1. RuBr4 (P2/m, No. 10): r2SCAN+rVV10 shifted to the HSE06 gap zero-frequency electronic refractive index 2.89, optical permittivity ε_opt 8.34, real part of the complex refractive index at 589 nm 2.74, zero-frequency electronic birefringence Δn(0) 0.627, 589 nm birefringence 0.703, photon energy at which the direct absorption coefficient reaches 1 μm⁻¹ 1.56 eV
2. UVN2 (Pnma, No. 62): r²SCAN C11 431 GPa, C12 113 GPa, C13 163 GPa, C22 395 GPa, C23 115 GPa, C33 350 GPa
3. ZnFe2O4 (P3m1, No. 156): r2SCAN+U magnetization 0.26 T [observed: ZnFe2O4 (spinel, Fd-3m): saturation magnetisation = 0.319 T (film, nanostructure, sputtered, annealed 200 C in air, nanocrystalline, cation-disordered, field in plane)]
4. Cd3(BO3)(PO4) (Pna21, No. 33): r²SCAN enthalpy of formation -2.00 eV per atom
5. ZrNiSi (Pnma, No. 62): r²SCAN magnetic moment 0.00 Bohr magnetons per atom
6. Pm-3m YPd3(100) on I4mm Pb2ZrTiO6(110) [perovskite (100)]: r2SCAN+rVV10 (remark: this method failed a lab check: work of separation) work of separation 2.37 J/m^2
7. Mn2Co2SiGe (P-6m2, No. 187), SL with (m, n) = (1, 1): PBEsol+SOC density of states within about 0.4 eV of the Fermi energy 0.798 states/eV per atom, maximum spin magnetic moment on a single atom 2.288 Bohr magnetons, largest magnitude of the atomic orbital moment μ_L 0.024 Bohr magnetons
8. Na2YReN4 (I212121, No. 24): r²SCAN calculated minimum vertical band gap in the presence of SOC 1.91 eV